{"compound": "monoclinic BiO4V2", "space_group": "Cc, monoclinic", "method": "DFT-r2SCAN", "volume of the conventional unit cell (56 atoms) [Å³]": 855.1, "volume per atom [Å³]": 15.27}
{"compound": "trigonal Ir2Sn2Zn", "space_group": "P-3m1, trigonal", "method": "PET-MAD-S 1.6 (machine-learned potential)", "conventional cell volume [Å³]": 90.10, "number of formula units Z": 1, "volume per atom [Å³]": 18.02}
{"compound": "CuCoPd2As2", "space_group": "P-4m2", "method": "HISS", "remark": "doubtful: the cell isn't fully relaxed", "unit-cell volume [Å³]": 89.76, "number of atoms in the cell": 6, "volume per atom [Å³]": 14.96}
{"compound": "rhombohedral Al3As5Ga2", "space_group": "R3m, rhombohedral", "method": "SevenNet-0 (machine-learned potential)", "unit cell volume (hexagonal axes) [Å³]": 708.3, "number of formula units Z": 3}
{"compound": "tetragonal O4PtSn", "space_group": "I41md, tetragonal", "method": "r2SCAN-L", "volume of the unit cell [Å³]": 280.9, "number of formula units Z": 4}
{"compound": "tetragonal BeCrTe2Ti4", "space_group": "I4/mcm, tetragonal", "method": "DFT-r2SCAN", "conventional cell volume (Z = 4) [Å³]": 532.2, "volume per atom [Å³]": 16.63}
{"compound": "tetragonal Ge2O6SnTi", "space_group": "P4/mmm, tetragonal", "method": "DFT-PBE", "unit cell volume (10 atoms) [Å³]": 125.5}
{"compound": "TlVO3", "space_group": "Pbcm", "method": "DFT-r2SCAN", "unit cell volume [Å³]": 333.2, "number of formula units Z": 4}
{"compound": "monoclinic AsNb2P3Ta2", "space_group": "Cm, monoclinic", "method": "DFT-r2SCAN", "unit-cell volume [Å³]": 259.9, "number of atoms in the cell": 16}
{"compound": "triclinic Ir5Rh3S2Sb8Se6", "space_group": "P1, triclinic", "method": "DFT-r2SCAN", "cell volume V [Å³]": 482.9, "number of formula units Z": 1}
{"compound": "TaWMo", "space_group": "Amm2", "method": "r2SCAN+SOC", "conventional cell volume [Å³]": 196.8, "number of atoms in the cell": 12, "volume per atom [Å³]": 16.40}
{"compound": "rhombohedral Hf2Mo3Nb", "space_group": "R-3m, rhombohedral", "method": "DFT-r2SCAN", "volume of the conventional unit cell (hexagonal axes, 18 atoms) [Å³]": 330.5}
{"compound": "triclinic BiGe2SbTe5", "space_group": "P1, triclinic", "method": "DFT-PBEsol", "unit-cell volume [Å³]": 277.0, "number of formula units Z": 1}
{"compound": "monoclinic Ca2Na2O6Re", "space_group": "C2/m, monoclinic", "method": "DFT-r2SCAN", "cell volume V (Z = 2) [Å³]": 308.9}
{"compound": "rock-salt PbTe", "space_group": "Fm-3m, cubic", "method": "DFT-PBEsol", "volume of the unit cell (Z = 4) [Å³]": 266.6}
{"compound": "trigonal AlPd3Sc2", "space_group": "P-3m1, trigonal", "method": "r2SCAN+D3(BJ)", "volume of the unit cell [Å³]": 195.5, "number of atoms in the cell": 12}
{"compound": "Ti3AlC2", "space_group": "P63/mmc", "method": "DFT-PBE", "cell volume V (12 atoms) [Å³]": 153.5}
{"compound": "rhombohedral Ca2Ir3Si", "space_group": "R-3m, rhombohedral", "method": "DFT-r2SCAN", "unit cell volume (hexagonal axes, Z = 3) [Å³]": 309.6, "volume per atom [Å³]": 17.20}
{"compound": "hcp Ni", "space_group": "P63/mmc, hexagonal", "method": "EAM (force field)", "unit cell volume [Å³]": 21.78, "number of atoms in the cell": 2}
{"compound": "tetragonal SnTe2", "space_group": "P42/nmc, tetragonal", "method": "r2SCAN+D3(BJ)", "cell volume (6 atoms) [Å³]": 219.7}
{"compound": "hexagonal AsCaIn2P", "space_group": "P63mc, hexagonal", "method": "SevenNet-0 (machine-learned potential)", "volume of the unit cell (10 atoms) [Å³]": 265.4}
{"compound": "NiGeS", "space_group": "Pca21", "method": "DFT-r2SCAN", "volume of the conventional unit cell (12 atoms) [Å³]": 177.6}
{"compound": "MgIn10Se10S6", "space_group": "Pnnm", "method": "r2SCAN+rVV10", "cell volume V (54 atoms) [Å³]": 1347, "volume per atom [Å³]": 24.95}
{"compound": "monoclinic Cl7Mn2Mo", "space_group": "C2, monoclinic", "method": "r2SCAN+rVV10", "unit cell volume [Å³]": 925.6, "number of atoms in the cell": 40}
{"compound": "cubic Cl6Cs2PdZn", "space_group": "Fm-3m, cubic", "method": "DFT-r2SCAN", "unit-cell volume (Z = 4) [Å³]": 1027}
{"compound": "Ti4W5", "space_group": "I4/mmm", "method": "PET-MAD-S 1.6 (machine-learned potential)", "unit cell volume (Z = 2) [Å³]": 292.7}
{"compound": "monoclinic ClLi3N6", "space_group": "C2/m, monoclinic", "method": "r2SCAN+rVV10", "conventional cell volume [Å³]": 236.8, "number of formula units Z": 2}
{"compound": "hexagonal Al3AuSi2Y3", "space_group": "P-62m, hexagonal", "method": "DFT-r2SCAN", "cell volume [Å³]": 177.8, "number of atoms in the cell": 9}
{"compound": "CoPS3", "space_group": "C2/m", "method": "PBE+D3", "conventional cell volume (20 atoms) [Å³]": 337.4}
{"compound": "tetragonal AlInYZr", "space_group": "P4mm, tetragonal", "method": "DFT-PBEsol", "unit cell volume [Å³]": 88.38, "number of atoms in the cell": 4, "volume per atom [Å³]": 22.10}
{"compound": "hexagonal Al5Co2", "space_group": "P63/mmc, hexagonal", "method": "DFT-r2SCAN", "volume of the conventional unit cell [Å³]": 377.4, "number of formula units Z": 4}
{"compound": "tetragonal AlCu2Pt", "space_group": "P4/mmm, tetragonal", "method": "DFT-r2SCAN", "unit cell volume (4 atoms) [Å³]": 52.02, "volume per atom [Å³]": 13.00}